Simulation summary

At the r2SCAN level, NaF(BF₄) (No. 2) shows a shear modulus of 7.4 GPa and a Young's modulus of 20 GPa.
According to r²SCAN+rVV10, TlLuZr₃S₈ (No. 8) has a shear modulus of 24 GPa and a Young's modulus of 62 GPa.
According to r²SCAN+rVV10, Au2Sc3F15 (P-1) has a shear modulus of 15 GPa and a Young's modulus of 39 GPa.
At the r2SCAN level, ilmenite-type ZnSiO₃ (No. 148) shows a shear modulus of 76.9 GPa and a Young's modulus of 206 GPa.
According to r²SCAN+rVV10, tetragonal PbVO₃ has a shear modulus of 47 GPa and a Young's modulus of 116 GPa.
According to r²SCAN+rVV10, Cs₂PtCl₂F₄ (No. 139) has a shear modulus of 10 GPa and a Young's modulus of 27 GPa.
According to r2SCAN, SrRh₂Si₂ (No. 139) has a shear modulus of 71 GPa and a Young's modulus of 170 GPa.
At the r2SCAN level, EuRh₅InAs₂ (No. 123) shows a shear modulus of 69 GPa and a Young's modulus of 177 GPa.
At the r2SCAN level, gamma′-Co₃Al shows a shear modulus of 54 GPa and a Young's modulus of 144 GPa.
According to PBE, Mg₂VB₆ (No. 191) has a shear modulus of 172 GPa and a Young's modulus of 394 GPa.
At the r2SCAN level, KLuSe₂ (No. 166) shows a shear modulus of 28 GPa and a Young's modulus of 69 GPa.
At the r2SCAN level, Yb₄Mg₃Ga (No. 229) shows a shear modulus of 25 GPa and a Young's modulus of 60 GPa.
According to r2SCAN, LuMgCd (No. 194) has a shear modulus of 32.5 GPa and a Young's modulus of 82 GPa.
According to r²SCAN+rVV10, Cs2AgAlAs2 (Ibam) has a shear modulus of 15.6 GPa and a Young's modulus of 39 GPa.
According to r²SCAN+rVV10, Cs2PoTeO6 (Fm-3m) has a shear modulus of 82.4 GPa and a Young's modulus of 205 GPa.
At the PBE level, ScNiGa (No. 44) (NM calculation) shows a shear modulus of 32 GPa and a Young's modulus of 87 GPa.
At the r2SCAN level, Ru₂P (No. 225) shows a shear modulus of 51 GPa and a Young's modulus of 143 GPa.
At the r2SCAN level, Co₃Ge (No. 225) shows a shear modulus of 81.4 GPa and a Young's modulus of 215 GPa.
At the r²SCAN+rVV10 level, Rb₂LiAgPo₂ (No. 115) shows a shear modulus of 10 GPa and a Young's modulus of 26 GPa.
At the r2SCAN level, TiNbC₂ (No. 141) shows a shear modulus of 216 GPa and a Young's modulus of 519 GPa.
According to r2SCAN, VBeSi (Pnma) has a shear modulus of 119 GPa and a Young's modulus of 290 GPa.
At the r2SCAN level, Ca₃Ga₄Al₅ (No. 123) shows a shear modulus of 50.2 GPa and a Young's modulus of 115 GPa.
At the r2SCAN level, Hf2Zr2In (I4/mmm) shows a shear modulus of 45 GPa and a Young's modulus of 118 GPa.
According to r2SCAN, HoAu₃ (No. 194) has a shear modulus of 23 GPa and a Young's modulus of 64 GPa.
At the r²SCAN+rVV10 level, LiAuTe (No. 216) shows a shear modulus of 20.6 GPa and a Young's modulus of 55.7 GPa.
At the r2SCAN level, alpha-LiGaO₂ shows a shear modulus of 88 GPa and a Young's modulus of 218 GPa.
At the r²SCAN+rVV10 level, RbScF₄ (No. 36) shows a shear modulus of 19 GPa and a Young's modulus of 49 GPa.
According to r2SCAN, Tc₂CoBe₃ (No. 194) has a shear modulus of 155 GPa and a Young's modulus of 385 GPa.
According to r2SCAN, Pd₃Pt₃Cu₂Zn₄ (No. 123) has a shear modulus of 48 GPa and a Young's modulus of 131 GPa.
At the r2SCAN level, HfRh3B (Pm-3m) shows a shear modulus of 111.2 GPa and a Young's modulus of 289 GPa.
At the r2SCAN level, CoZnGe (No. 44) shows a shear modulus of 64 GPa and a Young's modulus of 166 GPa.
According to r2SCAN, zircon-type LaVO₄ has a shear modulus of 35 GPa and a Young's modulus of 95 GPa.